Simulation summary

Crystal	Space group	Case	Theory	Remark	Result
Mg2PdO4	Cmmm	holes	r2SCAN+SOC	-	highest power factor over relaxation time (300 K) 5.8 ×10¹⁰ W/(m K² s); highest power factor over relaxation time (600 K) 17 ×10¹⁰ W/(m K² s); highest power factor over relaxation time (900 K) 29 ×10¹⁰ W/(m K² s)
Ba2Al2Se5	C2/c	-	r²SCAN	-	formation energy -1.70 eV per atom
orthorhombic RbO(001)/tetragonal K2PdCl4(201) heterojunction	-	-	r2SCAN+rVV10 with HSE06 band edges	-	valence offset (film less substrate) 1.72 eV; conduction offset (film less substrate) 2.17 eV
Ca2MgRu2	Immm	-	HSE06	-	lowest optical phonon at the zone centre (negative if imaginary) 91.22 cm⁻¹
Na2BeSe2	Ibam	300 K	r²SCAN	-	frequency below which heat is carried in 100 nm grains (50%) 55 cm-1; frequency below which heat is carried in 100 nm grains (90%) 195 cm-1
Th2Zn17-type Y2Fe17N3	-	-	r²SCAN	-	log moment slope with log volume 0.65; hydrostatic bulk modulus 152 GPa
HfNi2ZnSb2	I-42d	-	r²SCAN	-	electrons per atom (filled shells, Sb 5s) 1.6; band centre from the Fermi level (filled shells, Sb 5s) -10.58 eV; electrons per atom (filled shells, Sb 5p) 3.9; band centre from the Fermi level (filled shells, Sb 5p) -4.14 eV
tetragonal CuGaS2(110)/cubic ZnS(110) heterojunction	-	-	r2SCAN+rVV10 with HSE06 band edges	this method missed its lab check	conduction offset (film less substrate) -0.30 eV
TiPd2	I4/mmm	-	HSE06	-	lowest optical phonon at the zone centre (negative if imaginary) 138.2 cm⁻¹
Mn5SeTe4	I-4m2	-	PBEsol	not the ground state	transverse speed of sound in a polycrystal 1.427 km/s; elastic Debye temperature 156.0 K
Mg31NiO32	Pm-3m	-	r2SCAN+U	-	mean Bader charge (Mg) 1.74 e; mean Bader charge (Ni) 1.25 e; mean Bader charge (O) -1.73 e
Sr2TbInS5	Cmc21	-	r²SCAN	-	electron effective mass 0.42 electron masses
MgZnSe2	P3m1	-	r²SCAN	-	refractive indices for light polarised (across c) 2.297; refractive indices for light polarised (along c) 2.272
AgCuS (copper silver sulfide)	Pnma	-	r²SCAN	-	electrons per atom (filled shells, Ag 4d) 9.8; band centre from the valence band top (filled shells, Ag 4d) -4.70 eV; electrons per atom (filled shells, Cu 3d) 9.7; band centre from the valence band top (filled shells, Cu 3d) -2.64 eV; electrons per atom (filled shells, S 3p) 4.9; band centre from the valence band top (filled shells, S 3p) -4.58 eV
Na4H3F	I4/mmm	-	PBEsol	-	volume 13.3 Å³ per atom
Mg8Ni2Rh	C2/m	-	r²SCAN	-	states at the Fermi level per eV per atom of its element (Ni 3d) 0.48; states at the Fermi level per eV per atom of its element (Rh 4d) 0.47